DFT results

r²SCAN gives the 193Ir Mössbauer spectrum of Fe2IrGa [P4/mmm, #123] an Ir Mössbauer isomer shift with respect to iridium metal of 0.07 mm/s.
r²SCAN predicts that LaTi7O12 [Im-3] (remark: doubtful: it includes the strain energy of another functional's geometry) has a formation enthalpy of -3.15 eV/atom.
PBEsol predicts that Ru6Pt [R-3m] has a volume of 13.6 Å^3/atom.
r2SCAN+rVV10 shifted to the HSE06 gap predicts that PaS2Cl [Cmcm] has a computed energy difference ΔE (absorption onset minus band gap) of 0.22 eV and an ideal PCE at 0.5 μm absorber thickness (direct transitions only) of 26.4 %.
r²SCAN gives Y4PtSn8 [Pmm2, #25] a plasma energy of 3.74 eV, a r.m.s. Fermi speed of 6.36 ×10⁵ m/s, a resistivity–mean free path product (ρλ) of 23.9 ×10⁻¹⁶ Ω m², a minimum unscreened plasma frequency of 2.13 eV, a ħω_p (max) of 4.59 eV and an electrical resistivity times electron mean free path (ρ·λ) for transport along the best axis of 16.5 ×10⁻¹⁶ Ω m².
r²SCAN predicts that Co2CdIn5(100) surface [Cccm, #66] has a surface formation energy of 0.78 J m⁻².
r²SCAN gives Ti3RhPd2 [Pmmm] an elastic constant C11 of 274 GPa, an elastic constant C12 of 152 GPa, an elastic constant C13 of 92.0 GPa, an elastic constant C22 of 263 GPa, an elastic constant C23 of 143 GPa and an elastic constant C33 of 267 GPa.
r²SCAN predicts that Ti2Pd2Cu2GaAl [P-4m2, #115] has a shear elastic modulus of 40.7 GPa, a tensile modulus of 113 GPa, a Poisson's ratio σ of 0.38, a ρ_calc of 7.79 g/cm3, an inverse volume compressibility of 161 GPa and a Ranganathan–Ostoja-Starzewski anisotropy index of 7.8.
r²SCAN predicts that MnNiAl [P63/mmc, #194] has a computed energy gap of 0.00 eV.
r2SCAN shifted to the HSE06 gap predicts that Li2CuPdF6 [P1, #1] has an index of refraction at 589 nm along a principal axis tilted 52° from b of 1.62, a n (λ = 589 nm, E at 32° to a) of 1.66 and a n(589 nm) at 28° from c of 1.67.
r²SCAN predicts that the point defect C_N (site 1 of 2) in ScZr5N6 [C2/m, #12] (substitution level 1/18) has a D(E) averaged from about 0.4 eV below to about 0.4 eV above EF of 0.284 states/eV per atom.
r²SCAN predicts that La2Cu3AgAs4 [P-4m2, #115] (remark: metallic, and in good metals electrons carry most of the heat) has a ratio of bulk to shear moduli (K/G) of 2.83, a speed of sound (longitudinal) of 4.26 km s⁻¹, a vt of 2.09 km s⁻¹, a Debye sound velocity vD of 2.35 km s⁻¹, a Debye temperature θD of 260 K and a minimum lattice thermal conductivity κ_min of 0.65 W m⁻¹ K⁻¹.
r2SCAN+rVV10 predicts that Cs2NdTbS4 [P-3m1, #164] (remark: 4f levels left out) has an energy above hull (E_hull) of 5 meV/atom and a ρ_calc of 4.86 g/cm3.
r²SCAN predicts that RuZnP [Pnma] has a resistivity × MFP, worst axis of 33.7 ×10⁻¹⁶ Ω m².
DD-RSH-CAM predicts that the point defect In_Cd in MgCdSi2As4 [I-4, #82] has a (+/0) donor level above the valence band of 1.92 eV and a (+/0) donor level below the conduction band of 0.03 eV.
r²SCAN gives Au4InGa2 [R-3m, #166] a computed SOC-corrected band gap of 0.00 eV.
r2SCAN+rVV10 predicts that humboldtine (FeC2O4·2H2O) has a largest atomic magnetic moment of 3.45 Bohr magnetons, a magnetization of 0.00 T and a ferromagnetic stabilization energy relative to the lowest competing magnetic order of -5 meV per magnetic atom.
r²SCAN predicts that TaAgAu2 [P4/mmm, #123] has an ε″ (interband, 0.5 eV) of 69, an ε″ (interband, 0.75 eV) of 34, an ε″ (interband, 1 eV) of 27, an ε″ (interband, 1.25 eV) of 28, an ε″ (interband, 1.5 eV) of 20 and an ε″ (interband, 2 eV) of 14.
HSE06 with spin–orbit coupling predicts that holes in CuBSeS [I212121] has a thermopower at 300 K for a doping level of 1e+18 cm⁻³ of 463 uV/K, a thermopower at 300 K for a doping level of 1e+19 cm⁻³ of 276 uV/K, a thermopower at 300 K for a doping level of 1e+20 cm⁻³ of 144 uV/K and a thermopower at 300 K for a doping level of 1e+21 cm⁻³ of 83 uV/K.
r²SCAN gives SrCaGe2Se4 [P2/m, #10] ((001) in-plane biaxial strain of +1.2%) a lowest zone-center optical phonon frequency (negative if imaginary) of -66.54 cm⁻¹, a direction-averaged optical dielectric constant of 9.244 and a mean long-wavelength refractive index of 3.041.
r²SCAN gives MgTiNiRh [F-43m, #216] a Ti 3d projected DOS at the Fermi level (states/eV per Ti atom) of 0.93, a Ni 3d projected DOS at the Fermi level (states/eV per Ni atom) of 0.86 and a Rh 4d projected DOS at the Fermi level (states/eV per Rh atom) of 0.45.
r2SCAN+rVV10 predicts that Ba2MnZrSe5 [Cmc21, #36] has an average self-force constant of Ba of 73 N/m, an average self-force constant of Mn of 107 N/m, an average self-force constant of Zr of 118 N/m and an average self-force constant of Se of 93 N/m.
HSE06 predicts that the point defect V_Ce in CeSiO4 (cerium(IV) orthosilicate) [I41/amd, #141] has a (0/-) acceptor level above the valence band of 1.31 eV, a (0/-) acceptor level below the conduction band of 1.87 eV, a (-/2-) double acceptor level above the valence band of 1.34 eV, a (-/2-) double acceptor level below the conduction band of 1.84 eV, a (2-/4-) transition level above the valence band of 1.50 eV and a (2-/4-) transition level below the conduction band of 1.68 eV.
HSE06 gives RbZnVCl6 [C2, #5] a computed energy gap of 3.03 eV.
PBE0 predicts that the Al_Si–Hf_Si pair in alpha-quartz silicon dioxide [P3221, #154] (remark: the host may rearrange around Al_Si–Hf_Si(+1)) has a (+/0) donor level above the valence band of 0.49 eV.
r2SCAN+rVV10 predicts that La8Ir3PdTe4 [R-3m, #166] has a computed energy gap of 0.00 eV.
r2SCAN+U+rVV10 shifted to the HSE06 gap predicts that CsNpVBr6 [P312, #149] has an ordinary refractive index at 589 nm of 1.75 and a nc(589 nm) of 1.71.
r2SCAN with spin–orbit coupling predicts that WCrCo2 [P4/mmm, #123] has a local orbital moment on Cr for spin quantisation along the c axis of -0.034 Bohr magnetons.
r2SCAN+U+rVV10 predicts that Tl3In3VBr8 [R-3m, #166] has a volume of 36.6 Å^3/atom.
r2SCAN+rVV10 predicts that a Tc(0001) [P63/mmc]/YFeO3(110) [Pnma] junction has a shortest interatomic distance across the interface of 2.05 Å and an interfacial dipole of 0.46 eV.
r2SCAN+rVV10 gives Cd3AsI3 [Pnma, #62] a total magnetic moment per atom of 0.00 Bohr magnetons per atom.
r²SCAN gives SrLaGe3 [Cmcm] a real dielectric function ε1(633 nm) of -2.4 and an optical dielectric constant (imaginary part, 633 nm) of 11.